## Be2Cu (MgCu2 type, Fd-3m, Z = 8, Be-rich)
Experimental results
unit cell volume: 205.3 Å³